DFT results

| Formula | Space group | Theory | Result |
|---|---|---|---|
| K2ZnPH | P21/m | r²SCAN | principal component of the electric field gradient at the hydrogen site 0.56 ×10²¹ V/m²; (V<sub>xx</sub> − V<sub>yy</sub>)/V<sub>zz</sub> at the H site 0.11; size of the H NMR quadrupolar coupling C<sub>Q</sub> 0.039 MHz; highest nuclear quadrupole resonance frequency of hydrogen 0.030 MHz |
| Cu<sub>2</sub>MnV<sub>3</sub>(PO<sub>4</sub>)<sub>6</sub> | P1 | r2SCAN+U | principal component of the electric field gradient at the manganese site -6.83 ×10²¹ V/m²; (V<sub>xx</sub> − V<sub>yy</sub>)/V<sub>zz</sub> at the Mn site 0.82; size of the Mn NMR quadrupolar coupling C<sub>Q</sub> 54.5 MHz; highest nuclear quadrupole resonance frequency of manganese 14.8 MHz |